Computed values

r²SCAN run on KCu2PSe4 in I222, orthorhombic (remark: doubtful) finished: electron effective mass = 0.66 m_0
r2SCAN+U+rVV10 run on BaHgMnBr4 in P2_1/m, monoclinic finished: electron effective mass = 1.90 m_0
r2SCAN+rVV10 run on NdHoGeCl2 in P3m1, trigonal finished: electron effective mass = 0.29 m_0
r²SCAN run on MgSeF6 in P21/c finished: electron effective mass = 1.80 m_0
r²SCAN run on half-Heusler VCoGe finished: electron effective mass = 0.44 m_0
r²SCAN run on PmTb4N5 in I4/m, tetragonal finished: electron effective mass = 0.17 m_0
r²SCAN run on Ba3SrGe2O8 in P-3m1 finished: electron effective mass = 0.41 m_0
GGA-PBEsol run on LiO2Cl in Cmcm finished: electron effective mass = 1.63 m_0
r²SCAN run on Sr2CuInO3S in P4/nmm, tetragonal finished: electron effective mass = 0.26 m_0
r²SCAN run on BiInO3 in Pnma, orthorhombic finished: electron effective mass = 0.68 m_0
GGA-PBEsol run on Y3SbO6 in R-3 finished: electron effective mass = 2.66 m_0
r2SCAN+rVV10 run on Rb2BiPuS4 in P2/m, monoclinic finished: electron effective mass = 37.00 m_0